Calculated properties

| formula | symmetry | method | result |
|---|---|---|---|
| Mg4Au3 | I4/mmm | DFT-PBEsol | conventional cell volume 255.3 Å³; number of formula units Z 2; volume per atom 18.24 Å³ |
| La2AlTe | R-3m | DFT-r2SCAN | unit cell volume (hexagonal axes, 12 atoms) 405.2 Å³ |
| beta-BiCsS2 | - | DFT-r2SCAN | unit-cell volume 554.6 Å³; number of formula units Z 4 |
| Ni3PtCo2Fe2 | P4mm | MACE-MPA-0 (machine-learned potential) | cell volume 95.29 Å³; number of atoms in the cell 8 |
| RbMg4P2Bi | R-3m | DFT-r2SCAN | volume of the conventional unit cell (hexagonal axes) 648.3 Å³; number of atoms in the cell 24 |
| Sb2AsS2 | C2/m | r2SCAN+D4 | volume of the conventional unit cell 493.8 Å³; number of atoms in the cell 20; volume per atom 24.69 Å³ |
| tin dioxide | Ibam | DFT (LDA) | cell volume V 601.2 Å³; number of formula units Z 12 |
| InLuH4F2 | I4/mmm | DFT-HSE06 | unit cell volume 269.7 Å³; number of formula units Z 2; volume per atom 16.86 Å³ |